DFT results

formula; space group; case; functional; result; expt.
trigonal ScZr2N3; #164; on the lattice of YZr2N3; r2SCAN; lowest zone-centre optic mode frequency (negative when imaginary) 120.1 1/cm; -
cubic Hf2RuCu; #225; +1.6% uniaxial strain along [110], other dimensions held; HSE06; lowest zone-centre optic mode frequency (negative when imaginary) 107.8 1/cm; -
monoclinic NaGaAs; #12; +3.38% shear strain between [001] and [010]; r2SCAN; lowest zone-centre optic mode frequency (negative when imaginary) 84.51 1/cm; -
trigonal ZrPt2SSe5; #156; -; r2SCAN+D3(BJ); lowest zone-centre optic mode frequency (negative when imaginary) 24.73 1/cm; -
rhombohedral Sn3SSe5; #146; +3.6% shear strain between [1-100] and [11-20]; rVV10; lowest zone-centre optic mode frequency (negative when imaginary) 54.33 1/cm; -
triclinic PdV2O6; #2; on the lattice of CuV2O6; MACE-MPA-0 (machine-learned potential); lowest zone-centre optic mode frequency (negative when imaginary) 96.50 1/cm; -
LiYPdSn; F-43m; -; PBEsol; "lowest zone-centre optic mode frequency (negative when imaginary) 131.8 1/cm; optical anisotropy Δn (ne − no) 0.000"; -
chalcopyrite MgSiN2; -; +1.5% uniaxial strain along [110]; r2SCAN; "lowest zone-centre optic mode frequency (negative when imaginary) 294.3 1/cm; orientation-averaged phonon thermal conductivity at room temperature 61.09 W/mK; basal-plane (⊥ c) lattice thermal conductivity at room temperature 64.00 W/mK; c-axis κ_lat at room temperature 55.26 W/mK; isotropic average of the lattice thermal conductivity tensor at room temperature in the absence of isotopic disorder 64.92 W/mK"; unstrained MgSiN2 (Pna21): thermal conductivity 21.9 W/(m K) (ceramic), thermal conductivity 23 W/(m K) (ceramic, 300 K)
tetragonal CuPt; #123; -; AM05; lowest zone-centre optic mode frequency (negative when imaginary) 173.0 1/cm; -
tetragonal ordered BaSe0.75Te0.25; #139; -0.5% uniaxial strain along [110]; PBEsol; "lowest zone-centre optic mode frequency (negative when imaginary) 46.68 1/cm; relative permittivity εr (electronic contribution, averaged over directions) 5.715; orientationally averaged refractive index in the long-wavelength limit 2.391"; -
rhombohedral Ga4NP2As; #160; -; r2SCAN; lowest zone-centre optic mode frequency (negative when imaginary) 60.08 1/cm; -
tetragonal HfRh2Pt; #123; -; MACE-MPA-0 (machine-learned potential); lowest zone-centre optic mode frequency (negative when imaginary) 108.3 1/cm; -